Mg2BaF6 (P4/mmm, No. 123) (evaluated at temperature T = 300 K) was studied in r²SCAN, where its size of cubic forces relative to harmonic forces in per cent for classical thermal motion equals 17, its percentage of the inverse lifetime of heat-carrying phonons due to four-phonon collisions equals 17 and its 100 × κ_C/(κ_P + κ_C) equals 12.
Within r²SCAN, MgGeB2O6 (R-3, No. 148) (evaluated at temperature T = 300 K) is found to have a size of cubic forces relative to harmonic forces in per cent for classical thermal motion of 12, a percentage of the inverse lifetime of heat-carrying phonons due to four-phonon collisions of 3 and a 100 × κ_C/(κ_P + κ_C) of 2.
Within r²SCAN+U, SnCoMgO4 (Imma, No. 74) (evaluated at temperature T = 300 K) is found to have a size of cubic forces relative to harmonic forces in per cent for classical thermal motion of 16, a percentage of the inverse lifetime of heat-carrying phonons due to four-phonon collisions of 4 and a 100 × κ_C/(κ_P + κ_C) of 2.
Ni3Zr3Sb4 (I-43d, No. 220) (evaluated at temperature T = 300 K) was studied in r²SCAN, where its size of cubic forces relative to harmonic forces in per cent for classical thermal motion equals 16, its percentage of the inverse lifetime of heat-carrying phonons due to four-phonon collisions equals 5 and its 100 × κ_C/(κ_P + κ_C) equals 8.
SnBeN2 (Pna21, No. 33) (evaluated at temperature T = 600 K) was studied in r²SCAN, where its size of cubic forces relative to harmonic forces in per cent for classical thermal motion equals 19, its percentage of the inverse lifetime of heat-carrying phonons due to four-phonon collisions equals 4 and its 100 × κ_C/(κ_P + κ_C) equals 5.
Within r²SCAN, La2PtO4 (Cmce) (at 300 K) is found to have a size of cubic forces relative to harmonic forces in per cent for classical thermal motion of 18, a percentage of the inverse lifetime of heat-carrying phonons due to four-phonon collisions of 19 and a 100 × κ_C/(κ_P + κ_C) of 4.
MgBa3Sb2O9 (P-3m1, No. 164) (evaluated at temperature T = 600 K) was studied in r²SCAN, where its size of cubic forces relative to harmonic forces in per cent for classical thermal motion equals 21, its percentage of the inverse lifetime of heat-carrying phonons due to four-phonon collisions equals 10 and its 100 × κ_C/(κ_P + κ_C) equals 18.
MoY6O12 (R-3, No. 148) (evaluated at temperature T = 600 K) was studied in r²SCAN, where its size of cubic forces relative to harmonic forces in per cent for classical thermal motion equals 22, its percentage of the inverse lifetime of heat-carrying phonons due to four-phonon collisions equals 17 and its 100 × κ_C/(κ_P + κ_C) equals 37.
CuLaBaS3 (Pnma, No. 62) (evaluated at temperature T = 300 K) was studied in r²SCAN+rVV10, where its size of cubic forces relative to harmonic forces in per cent for classical thermal motion equals 20, its percentage of the inverse lifetime of heat-carrying phonons due to four-phonon collisions equals 12 and its 100 × κ_C/(κ_P + κ_C) equals 9.
LaAs2P3 (P21/m, No. 11) (evaluated at temperature T = 600 K) was studied in r²SCAN, where its size of cubic forces relative to harmonic forces in per cent for classical thermal motion equals 26, its percentage of the inverse lifetime of heat-carrying phonons due to four-phonon collisions equals 31 and its 100 × κ_C/(κ_P + κ_C) equals 16.
CrDyO3 (Pnma, No. 62) (evaluated at temperature T = 300 K) was studied in r²SCAN+U, where its size of cubic forces relative to harmonic forces in per cent for classical thermal motion equals 14, its percentage of the inverse lifetime of heat-carrying phonons due to four-phonon collisions equals 8 and its 100 × κ_C/(κ_P + κ_C) equals 4.
Mg2P2Se6 (C2/m, No. 12) (evaluated at temperature T = 300 K) was studied in r²SCAN+rVV10, where its size of cubic forces relative to harmonic forces in per cent for classical thermal motion equals 16, its percentage of the inverse lifetime of heat-carrying phonons due to four-phonon collisions equals 9 and its 100 × κ_C/(κ_P + κ_C) equals 3.